Simulation summary

Formula & Space group & System & Method & Remark & Result & experiment \\
\hline
Bi4 Rh6 Sr1 & P$\bar{6}$m2 & - & r2SCAN meta-GGA & - & ⟨V$_{Bader}$⟩(Sr) 18.3 Å³; ⟨V$_{Bader}$⟩(Rh) 19.2 Å³; ⟨V$_{Bader}$⟩(Bi) 21.5 Å³ & - \\
Be$_{3}$Al$_{2}$Si$_{6}$O$_{18}$ beryl & - & - & r2SCAN meta-GGA & - & E$_{hull}$ 0.0 meV/atom; E$_{coh}$ per atom 6.44 eV per atom; ρ$_{calc}$ 2.63 g/cm³ & density = 2.71 g/cm³ (beryl) \\
Be1 Ge1 Na2 Sb2 & P3m1 & - & r2SCAN meta-GGA & - & threshold energy for strong absorption (10 per micrometer) 1.731 eV; reflectivity R(λ = 589 nm) 42.38 %; n at 589 nm 4.330; extinction coefficient κ (λ = 589 nm) 1.284; n at 193 nm 1.003; extinction coefficient κ (λ = 193 nm) 2.060 & - \\
Mn2RuPt9 & P4/mmm & - & r2SCAN meta-GGA & - & DOS at the Fermi level 0.67 per eV per atom & - \\
Ag1 Zn8 & C2/m & - & r2SCAN meta-GGA & - & NN Zn–Zn separation 2.64 Å; d$_{NN}$(Ag–Zn) 2.72 Å & - \\
Ba3 Mo1 O6 & P2$_{1}$/c & - & HSE06 hybrid DFT & - & atomic volume 16.7 Å3/atom & - \\
Al1 N1 & - & Hf-Ge pair (Hf$_{Al}$–Ge$_{Al}$) & HSE06 hybrid DFT & - & binding energy (Ge$_{Al}^{+}$ + Hf$_{Al}^{+}$ → (Ge$_{Al}$–Hf$_{Al}$)$^{2+}$, > 0 is attractive) -0.56 eV; binding energy (Ge$_{Al}^{-}$ + Hf$_{Al}^{+}$ → (Ge$_{Al}$–Hf$_{Al}$)$^{0}$, > 0 is attractive) 1.15 eV; binding energy (Ge$_{Al}^{-}$ + Hf$_{Al}^{0}$ → (Ge$_{Al}$–Hf$_{Al}$)$^{-}$, > 0 is attractive) 1.37 eV; binding energy (Ge$_{Al}^{-}$ + Hf$_{Al}^{-}$ → (Ge$_{Al}$–Hf$_{Al}$)$^{2-}$, > 0 is attractive) 1.46 eV & - \\
CuSO3 & C2/m & - & r2SCAN+rVV10 & - & bulk elastic modulus 32 GPa & - \\
Au1 Fe1 I4 & I$\bar{4}$ & - & r2SCAN meta-GGA & not the ground state & formation energy -0.39 eV per atom & - \\
hexagonal antiperovskite Ba$_{3}$BiN & - & electrons & r2SCAN + SOC & The undoped crystal's own electrons and holes change the coefficient by 10 μV/K or more up to 10¹⁸ per cm³ at 900 K, and the second set's often at heavier doping and lower temperature too. Those values hang on the gap, and on giving electrons and holes the same relaxation time. r2SCAN usually makes a gap too narrow. HSE06 gives these bands a gap of 0.99 eV & maximum power factor divided by relaxation time at 300 K with a Seebeck coefficient magnitude of at least 100 μV/K 6.7 ×10¹⁰ W/(m K² s); maximum power factor divided by relaxation time at 600 K with a Seebeck coefficient magnitude of at least 100 μV/K 27 ×10¹⁰ W/(m K² s) & - \\
Cr3Ge & Pm-3n & - & MS-B86bl & - & N(E) within ~0.2 eV of E$_{F}$ 0.726 states/eV per atom & - \\
Zr8Rh3Ag & P4/mmm & - & r2SCAN meta-GGA & - & plasma frequency 3.41 eV; rms band velocity at the Fermi level 3.77 ×10⁵ m/s; electrical resistivity times electron MFP 17.1 ×10⁻¹⁶ Ω m²; ħω_p,min 2.13 eV; ω$_{p}$,max 3.90 eV; ρλ product along the best axis 13.1 ×10⁻¹⁶ Ω m² & - \\